Simulation summary

Crystal; Theory; G0W0 quasiparticle lifetime of electrons 2 eV above the Fermi level [fs]; G₀W₀ IMFP for 2 eV electrons [nm]; G₀W₀ IMFP for 5 eV electrons [nm]; G0W0 hole lifetime at 2 eV [fs]; hot-hole inelastic mean free path λh at 2 eV from one-shot GW [nm]
orthorhombic Ti3Sn; G₀W₀@r2SCAN; 3.8; 0.5; 0.3; 3.4; 0.5